At the AM05 level, hcp Nb (P63/mmc) shows a unit cell volume of 35.88 Å³, a number of atoms in the cell of 2 and a volume per atom of 17.94 Å³.
At the DFT-PBE level, Ta3GeS4O (P-6m2) shows a unit cell volume of 174.4 Å³ and a number of atoms in the cell of 9.